Simulation summary

Crystal, Symmetry, Method, Onset of direct absorption at 1 per μm [eV], Theoretical onset above band gap [eV], Onset of direct absorption at 10 per μm [eV], Direct absorption at 589 nm [per μm], Efficiency of an ideal solar cell 0.5 μm thick by direct absorption [%]
Cs₃MoReO₈, "R3m, No. 160", r2SCAN shifted to the HSE06 gap, 4.66, 0.01, 6.27, 0.00, 0.0
Tl2NbOF5, I4mm, r2SCAN+rVV10 shifted to the HSE06 gap, 5.24, 0.45, 5.73, 0.00, 0.0